Simulation summary

| crystal | space group | theory | result |
|---|---|---|---|
| orthorhombic Hf₂VFeAl₂ | Amm2 | DFT-r2SCAN | sizes of spin moments (with spin-orbit coupling, V) 1.08 μB; net spin moment (with spin-orbit coupling) 1.62 μB per formula unit |
| K2LiPuBr6 | P21/c | r²SCAN+U | sizes of spin moments (with spin-orbit coupling, Pu) 4.64 μB; net spin moment (with spin-orbit coupling) 4.85 μB per formula unit |
| orthorhombic Rb₂LiPuI₅ | Cmc2₁ | r²SCAN+U | sizes of spin moments (with spin-orbit coupling, Pu) 5.50 μB; net spin moment (with spin-orbit coupling) 5.86 μB per formula unit |
| rhombohedral Tl₃U₃SnS₈ | R3̄m | r²SCAN+rVV10 | sizes of spin moments (with spin-orbit coupling, U) 1.98 μB; net spin moment (with spin-orbit coupling) 6.62 μB per formula unit |
| rhombohedral NaTl₂V₃F₁₂ | R3̄m | r²SCAN+U | sizes of spin moments (with spin-orbit coupling, V) 1.52 μB; net spin moment (with spin-orbit coupling) 6.00 μB per formula unit |
| orthorhombic V₂InSn₂ | Cmce | DFT-r2SCAN | sizes of spin moments (with spin-orbit coupling, V) 1.92 μB |
| FrCrBr3 | C2/m | r²SCAN+U+rVV10 | sizes of spin moments (with spin-orbit coupling, Cr) 3.55 μB |
| monoclinic LiNpBr₅ | C2/c | r²SCAN+U | sizes of spin moments (with spin-orbit coupling, Np) 2.84 μB |
| orthorhombic Tl₂PbNiF₆ | Pmmn | r²SCAN+U | sizes of spin moments (with spin-orbit coupling, Ni) 1.74 μB |
| monoclinic Ag₂USb₂S₆ | C2/m | DFT-r2SCAN | sizes of spin moments (with spin-orbit coupling, U) 1.77 μB |
| monoclinic Y₅Pt₂O₁₂ | C2/m | DFT-r2SCAN | sizes of spin moments (with spin-orbit coupling, Pt) 0.13 μB; net spin moment (with spin-orbit coupling) 0.74 μB per formula unit |
| CrPd6Au | P4/mmm | DFT-r2SCAN | sizes of spin moments (with spin-orbit coupling, Cr) 3.24 μB; net spin moment (with spin-orbit coupling) 0.00 μB per formula unit |
| triclinic Na₃PaHf₂Te₆ | P1̄ | r²SCAN+rVV10 | sizes of spin moments (with spin-orbit coupling, Pa) 1.11 μB; sizes of spin moments (with spin-orbit coupling, Hf) 0.46 μB |
| rhombohedral TlCr(PO₄)₂ | R3̄ | r²SCAN+U | sizes of spin moments (with spin-orbit coupling, Tl) 0.20 μB; sizes of spin moments (with spin-orbit coupling, Cr) 1.71 μB; net spin moment (with spin-orbit coupling) 1.00 μB per formula unit |
| monoclinic Tl₃PaBr₇ | Cm | r²SCAN+rVV10 | sizes of spin moments (with spin-orbit coupling, Pa) 0.88 μB; net spin moment (with spin-orbit coupling) 0.93 μB per formula unit |
| monoclinic K₂NpTe₃ | C2/m | r²SCAN+rVV10 | sizes of spin moments (with spin-orbit coupling, Np) 3.12 μB |
| orthorhombic VTe₅ | Cmcm | r²SCAN+rVV10 | sizes of spin moments (with spin-orbit coupling, V) 1.63 μB |
| monoclinic TlTiVCl₆ | C2/c | r²SCAN+U+rVV10 | sizes of spin moments (with spin-orbit coupling, Ti) 0.86 μB; sizes of spin moments (with spin-orbit coupling, V) 2.47 μB |
| orthorhombic LaNpTe₆ | Amm2 | r²SCAN+rVV10 | sizes of spin moments (with spin-orbit coupling, Np) 3.64 μB |
| rhombohedral Hf₂V₃Fe | R3̄m | DFT-r2SCAN | sizes of spin moments (with spin-orbit coupling, V) 0.43 μB; sizes of spin moments (with spin-orbit coupling, Fe) 1.53 μB; net spin moment (with spin-orbit coupling) 0.41 μB per formula unit |
| tetragonal CrZrSnO₆ | P4₂nm | r²SCAN+U | sizes of spin moments (with spin-orbit coupling, Cr) 1.76 μB |
| monoclinic Y₂Ag₂NpS₆ | C2/m | DFT-r2SCAN | sizes of spin moments (with spin-orbit coupling, Np) 2.78 μB |
| tetragonal HfFeIn₅ | P4/mmm | DFT-r2SCAN | sizes of spin moments (with spin-orbit coupling, Fe) 2.47 μB |
| tetragonal FrPuO₄ | P4/mmm | r²SCAN+U | sizes of spin moments (with spin-orbit coupling, Pu) 1.05 μB |
| tetragonal NiPd₂Pt₅ | I4/mmm | DFT-r2SCAN | sizes of spin moments (with spin-orbit coupling, Ni) 1.15 μB; sizes of spin moments (with spin-orbit coupling, Pd) 0.12 μB; sizes of spin moments (with spin-orbit coupling, Pt) 0.17 μB; net spin moment (with spin-orbit coupling) 2.16 μB per formula unit |
| tetragonal PdPt₈ | I4/mmm | DFT-r2SCAN | sizes of spin moments (with spin-orbit coupling, Pd) 0.00 μB; sizes of spin moments (with spin-orbit coupling, Pt) 0.00 μB; net spin moment (with spin-orbit coupling) 0.00 μB per formula unit |
| cubic K₄NpTa₃O₁₂ | Im3̄m | DFT-r2SCAN | sizes of spin moments (with spin-orbit coupling, Np) 1.64 μB; net spin moment (with spin-orbit coupling) 1.88 μB per formula unit |
| tetragonal Nb₁₄VW | P4/mmm | DFT-r2SCAN | sizes of spin moments (with spin-orbit coupling, V) 1.72 μB |
| trigonal CeAm₂O₆ | P3̄m1 | DFT-r2SCAN | sizes of spin moments (with spin-orbit coupling, Am) 4.62 μB; net spin moment (with spin-orbit coupling) 9.67 μB per formula unit |
| Sc5TaCo6 | Immm | DFT-r2SCAN | sizes of spin moments (with spin-orbit coupling, Sc) 0.31 μB; sizes of spin moments (with spin-orbit coupling, Ta) 0.31 μB; sizes of spin moments (with spin-orbit coupling, Co) 1.17 μB; net spin moment (with spin-orbit coupling) 2.60 μB per formula unit |
| monoclinic Sr₂Cu₂NpSe₅ | C2/m | r²SCAN+rVV10 | sizes of spin moments (with spin-orbit coupling, Np) 2.96 μB |
| monoclinic Na₂CuPt₂O₆ | C2/m | r²SCAN+U | sizes of spin moments (with spin-orbit coupling, Cu) 0.70 μB |